At the r2SCAN meta-GGA level, SrCdGe (Pnma, no. 62) shows a shear modulus of 30.3 GPa, a Young's modulus of 75.4 GPa, a Poisson ratio of 0.24, a density of 5.89 g/cm³, a hydrostatic bulk modulus of 48.5 GPa and a universal anisotropy index of 0.65.

At the r2SCAN meta-GGA level, Ta2Rh3Ir3 (Pmmm) shows a shear modulus of 196 GPa, a Young's modulus of 488 GPa, a Poisson ratio of 0.24, a density of 17.7 g/cm³, a hydrostatic bulk modulus of 318 GPa and a universal anisotropy index of 0.28.

At the r2SCAN+rVV10 level, Cd8SbAsP2I4 (P1, no. 1) shows a shear modulus of 9 GPa and a Young's modulus of 26 GPa.

According to r2SCAN meta-GGA, Y3Ir2PdAl3 (P-62m, no. 189) has a shear modulus of 38.4 GPa, a Young's modulus of 104 GPa, a Poisson ratio of 0.35, a density of 8.03 g/cm³, a hydrostatic bulk modulus of 119 GPa and a universal anisotropy index of 0.87.

According to r2SCAN meta-GGA, WRh2Zn (I4/mmm, no. 139) has a shear modulus of 92 GPa and a Young's modulus of 246 GPa.

At the r2SCAN meta-GGA level, pyrochlore Y2Rh2O7 shows a shear modulus of 93.6 GPa, a Young's modulus of 244 GPa, a Poisson ratio of 0.31, a density of 6.36 g/cm³, a hydrostatic bulk modulus of 209 GPa and a universal anisotropy index of 0.00.

According to r2SCAN meta-GGA, Sc3MgIr2 (P-3m1) has a shear modulus of 58 GPa and a Young's modulus of 151 GPa.

At the r2SCAN meta-GGA level, Y4Cu2In5 (P2/m, no. 10) shows a shear modulus of 33.1 GPa, a Young's modulus of 85.1 GPa, a Poisson ratio of 0.29, a density of 6.67 g/cm³, a hydrostatic bulk modulus of 65.0 GPa and a universal anisotropy index of 1.1.